SrTl on amorphous HfO2 by DFT-r2SCAN (remark: a learned potential made the glass) -> work function of the metal surface exposed by separating the interface 2.566 eV, W_sep (unrelaxed) 2.074 J/m2
Al₂O₃ with a largely disordered HfIr metal gate by DFT-r2SCAN (remark: a learned potential made the glass) -> work function of the metal surface exposed by separating the interface 3.521 eV, W_sep (unrelaxed) 4.617 J/m2
ZrO₂ with a crystalline MoYC₂ metal gate by DFT-r2SCAN (remark: a learned potential made the glass) -> work function of the metal surface exposed by separating the interface 3.571 eV, W_sep (unrelaxed) 3.386 J/m2
ZrO₂ with a crystalline NiRu metal gate, interfacial oxygen 7 nm⁻² by DFT-r2SCAN (remark: a learned potential made the glass) -> work function of the metal surface exposed by separating the interface 6.136 eV, W_sep (unrelaxed) 1.631 J/m2
crystalline MoC on amorphous Al2O3 by DFT-r2SCAN (remark: a learned potential made the glass) -> work function of the metal surface exposed by separating the interface 4.220 eV, W_sep (unrelaxed) 0.833 J/m2
HfO₂ with a Ni₃Al metal gate by DFT-r2SCAN (remark: a learned potential made the glass) -> work function of the metal surface exposed by separating the interface 4.33 eV, W_sep (unrelaxed) 2.05 J/m2